At the DFT-r2SCAN level, ordered Ba0.5Ca0.5CO3 (P21/m) shows a convex hull distance ΔE_hull of 0.0 meV atom⁻¹, a crystal binding energy relative to isolated atoms of 6.08 eV/atom and a ρ_calc of 3.70 g/cm^3. Measurements on it find a density of 3.66 g/cm³ (barytocalcite).
According to r2SCAN+rVV10, a (110)-oriented surface of BaLa5Te8 (I-4) (terminated by Te over La) has an electron work function of 3.49 eV.